Computed values

crystal; symmetry; functional; remark; result
hexagonal AlTiZn; P6₃/mmc; MACE-MPA-0 (machine-learned potential); -; cell volume V (6 atoms) 91.76 Å³
TaMo3Ru10Co2; I4/mmm; PBEsol; -; "cell volume V (Z = 2) 432.5 Å³; volume per atom 13.52 Å³"
orthorhombic C₃H₅P₃O₈; Cmc2₁; r2SCAN+D3(BJ); -; "cell volume V (Z = 4) 750.1 Å³; volume per atom 9.869 Å³"
CoPdNi6; P-6m2; PET-OMat-S (machine-learned potential); -; cell volume V (8 atoms) 91.57 Å³
orthorhombic Fe₂RuV₅; Cmmm; r2SCAN; doubtful: the cells may be in different spin or electronic states, so their differences needn't come from the stated change; "cell volume V 205.5 Å³; number of atoms in the cell 16"
trigonal FeMn₃Te₄; P3̄m1; PBEsol; -; cell volume V (8 atoms) 158.1 Å³
tetragonal CCrN₄Nb₄; I4mm; SevenNet-l3i5 (machine-learned potential); -; "cell volume V (Z = 2) 219.0 Å³; volume per atom 10.95 Å³"
hexagonal ReTi₃₅; P6̄m2; r2SCAN; -; "cell volume V 618.5 Å³; number of formula units Z 1"
paraelectric LiNbO₃; -; PET-MAD-S 1.6+D3(BJ) (machine-learned potential); -; "cell volume V (hexagonal axes, 30 atoms) 314.7 Å³; volume per atom 10.49 Å³"
orthorhombic ordered RhCd₀.₅Hg₁.₅; Cmmm; HSE06; -; cell volume V (12 atoms) 215.1 Å³
orthorhombic K₃NbO₉Ta₂; Cmmm; r2SCAN; -; "cell volume V 381.8 Å³; number of formula units Z 2; volume per atom 12.73 Å³"
α-NaO₃V; -; HSE06; -; "cell volume V (40 atoms) 571.6 Å³; volume per atom 14.29 Å³"
orthorhombic CoN₅Ti₂Y₂; Cmcm; r2SCAN; -; "cell volume V 462.0 Å³; number of atoms in the cell 40"
ε-InSe; -; PET-OMat-S+D3(BJ) (machine-learned potential); -; "cell volume V (8 atoms) 234.3 Å³; volume per atom 29.29 Å³"
LiBi4Sb3O14; C2/c; PBEsol; -; cell volume V (88 atoms) 1182 Å³
AlPbO3; P-31m; MS-PBEl; -; "cell volume V 153.2 Å³; number of formula units Z 2; volume per atom 15.32 Å³"